Calculated properties

When In (tetragonal, In type, I4/mmm) is measured, the work function is 4.08 eV. Calculations on the body-centered tetragonal indium metal(101) surface with r2SCAN meta-GGA yield a work function of 3.91 eV.
With r2SCAN meta-GGA, we obtain for the Al7Au3Ho(10-11) surface (R-3c) (outermost layer AuAl, subsurface Ho) a work function of 4.03 eV.
Calculations on the (10-10) surface of SrIn3 (P63/mmc) (ending in 2 In over In) with r2SCAN meta-GGA yield a work function of 3.93 eV.
Calculations on the PdBa8O2(001) surface (C2/m) (outermost layer O, subsurface Ba) with r²SCAN+rVV10 yield a work function of 2.53 eV.
Calculations on the (0001) surface of LaScGa2Al2 (P-3m1) (ending in La over GaAl) with r2SCAN meta-GGA yield a work function of 2.83 eV.
Calculations on the (011) surface of Cu2GeS3 (Imm2) (ending in half a plane of Cu over S and Ge) with r2SCAN meta-GGA yield a work function of 4.93 eV.
Calculations on the Zn2Mo(10-11) surface (P6_3/mmc) with GGA-PBEsol yield a work function of 4.44 eV.
With MVS, we obtain for the Nb2Ta8Zr(001) surface (C2/m) (21.4 Å film) a work function of 3.74 eV.
With vdW-DF-cx, we obtain for a (010) film of Pd8AgZn2 (about 10 Å thick (on the ordered crystal's own axes), with Au for the outermost Pd) a work function of 4.98 eV.
Calculations on the Sn4Ba3Ge2(11-20) surface (P3m1) with r2SCAN meta-GGA yield a work function of 3.54 eV.
Calculations on the La4AsTe3(10-10) surface (R-3m) (6.4 Å film) with GGA-PBEsol yield a work function of 2.97 eV.
With r2SCAN meta-GGA, we obtain for the Ni5Co3(012) surface (P2/m) a work function of 4.98 eV.
With r2SCAN meta-GGA, we obtain for the FeTcTi2(02-21) surface (R-3m) a work function of 3.76 eV.
Calculations on the SnInPd(111) surface (Fmmm) with r2SCAN meta-GGA yield a work function of 4.30 eV.
Calculations on the β-niobium subnitride(10-11) surface with r2SCAN meta-GGA yield a work function of 3.38 eV.
With r2SCAN meta-GGA, we obtain for the Ti8S3(001) surface (C2/m) (outermost layer S (out of Ti2S), subsurface Ti) a work function of 4.01 eV.
With r2SCAN meta-GGA, we obtain for the CoTa2(101) surface (I4/mcm) (outermost layer Ta, subsurface Co) a work function of 4.32 eV.
Calculations on the (110) surface of ErGa (Cmcm) (ending in Er over Ga) with r2SCAN meta-GGA yield a work function of 2.44 eV.
With r2SCAN meta-GGA, we obtain for the Nb2TaB4(011) surface (Immm) (outermost layer B, subsurface B and B) a work function of 5.44 eV.
Calculations on the IrCo3Zr2(10-11) surface (R-3m) (outermost layer a half layer of Co, subsurface Zr) with r2SCAN meta-GGA yield a work function of 3.29 eV.
With r2SCAN meta-GGA, we obtain for the Ir2Sr(331) surface (Fd-3m) a work function of 3.03 eV.
Calculations on the Co4Fe(110) surface (I4/m) (13.2 Å film) with r²SCAN+rVV10 yield a work function of 4.27 eV.
With r2SCAN meta-GGA, we obtain for the Sn3NiHf5(10-11) surface (P6_3/mcm) (outermost layer Sn, subsurface Hf) a work function of 3.98 eV.
With N12, we obtain for a (0001) film of Co3Fe2 (about 8 Å thick ({111} on the underlying cubic axes), with Pd for the outermost Co) a work function of 4.13 eV.